When Sr₂AgSi₂ (C2/m) is calculated with DFT-r2SCAN, the energy above hull is 37 meV/atom, the cohesive energy is 3.61 eV/atom, the states at Fermi level is 0.47 per eV per atom, the unenhanced Sommerfeld coefficient is 5.50 mJ/(mol K²) and the density is 4.32 g/cm³.

When murdochite-type Ni₆MnO₈ is calculated with r2SCAN+U, quasi-harmonic to first order, at constant pressure, with the electrons' part, if any, the heat capacity at constant pressure at 300 K by r2SCAN+U is 296 J/(mol K).

When SrMg₂CrH₈ (P-3m1) is calculated with DFT-r2SCAN, the energy above hull is 37 meV/atom, the cohesive energy is 2.58 eV/atom, the states at Fermi level is 0.14 per eV per atom, the unenhanced Sommerfeld coefficient is 4.0 mJ/(mol K²) and the density is 2.67 g/cm³.

When Ba₂Sr₂Sn₁₅ (R-3m) is calculated with DFT-r2SCAN, the energy above hull is 160 meV/atom, the cohesive energy is 3.23 eV/atom, the states at Fermi level is 0.56 per eV per atom, the unenhanced Sommerfeld coefficient is 24.9 mJ/(mol K²), the density is 6.26 g/cm³ and the formation energy with spin-orbit coupling is -0.250 eV/atom.

We ran r2SCAN+rVV10, harmonic, at constant volume on BaAg₄Te₃ (Cmcm) (element: Te) and found that its harmonic heat capacity at 298 K by r2SCAN is 196.8 J/(mol K).

We ran DFT-r2SCAN on Ti₄Ir₂Pd₃ (C2/m) and found that its energy above hull is 75 meV/atom, its cohesive energy is 5.73 eV/atom, its states at Fermi level is 0.80 per eV per atom, its unenhanced Sommerfeld coefficient is 17.01 mJ/(mol K²), its density is 10.88 g/cm³ and its formation energy with spin-orbit coupling is -0.696 eV/atom.

We ran DFT-r2SCAN on Pm₃Os₂O₁₀ (C2/m) and found that its energy above hull is 0.0 meV/atom, its states at Fermi level is 0.21 per eV per atom, its unenhanced Sommerfeld coefficient is 7.2 mJ/(mol K²), its density is 8.64 g/cm³, its net moment without 4f moments is 0.00 μB per formula unit and its formation energy with spin-orbit coupling is -2.482 eV/atom.

We ran DFT-r2SCAN on K₂Zn₃O₄ (C2/c) and found that its isochoric heat capacity (50 K) is 45.0 J/(mol K), its isochoric heat capacity (100 K) is 102.6 J/(mol K), its isochoric heat capacity (200 K) is 164.7 J/(mol K), its isochoric heat capacity (298 K) is 190.8 J/(mol K), its isochoric heat capacity (600 K) is 215.1 J/(mol K) and its isochoric heat capacity (1000 K) is 220.5 J/(mol K).

We ran DFT-r2SCAN on ScZn17Al (R3m) and found that its energy above hull is 37 meV/atom, its cohesive energy is 1.79 eV/atom, its states at Fermi level is 0.22 per eV per atom, its unenhanced Sommerfeld coefficient is 9.7 mJ/(mol K²) and its density is 6.86 g/cm³.

When BaSn2O3 (C2) is calculated with DFT-r2SCAN, the isochoric heat capacity (50 K) is 43.8 J/(mol K), the isochoric heat capacity (100 K) is 76.2 J/(mol K), the isochoric heat capacity (200 K) is 112.2 J/(mol K), the isochoric heat capacity (298 K) is 128.4 J/(mol K), the isochoric heat capacity (600 K) is 143.4 J/(mol K) and the isochoric heat capacity (1000 K) is 147.6 J/(mol K).

We ran PET-OMAD-S (machine-learned potential) on TiTaNb₂ (Fm-3m) and found that its lowest optical phonon at the zone centre (negative if imaginary) is 120.8 cm⁻¹, its mean linear thermal expansion coefficient at 300 K is 8.921 10⁻⁶/K, its mean Grüneisen parameter at 300 K is 1.610, its heat capacity at constant pressure at 300 K is 97.44 J/(mol K) and its entropy at 298.15 K is 154.84 J/(mol K).

We ran r2SCAN+U on BaNiCo3O8 (R-3m) and found that its vibrational entropy (50 K) is 18 J/(mol K), its vibrational entropy (100 K) is 51 J/(mol K), its vibrational entropy (200 K) is 131 J/(mol K), its vibrational entropy (298 K) is 212 J/(mol K), its vibrational entropy (600 K) is 400 J/(mol K) and its vibrational entropy (1000 K) is 556 J/(mol K).